First-principles data

With DFT-PBEsol, we obtain for Cu3Pd4 (space group R3, #146) a single-crystal elastic constant C33 of 300.1 GPa, a single-crystal elastic constant C44 of 49.80 GPa, a ν_VRH of 0.364, a longitudinal wave velocity of the polycrystalline aggregate of 4.887 km s⁻¹, a polycrystalline shear wave velocity of 2.259 km s⁻¹ and a Debye temperature derived from elastic moduli of 319.8 K.